First-principles data

- amorphous SiO2/largely crystalline HfO2 with an oxide layer of 75% Ca and 25% In: r2SCAN (remark: a learned potential made the glass) threshold voltage shift ΔV_th -0.703 V, Δt (thickness added to the stack) 2.115 Å, per-cation energy referenced to the corresponding crystalline oxide -0.408 eV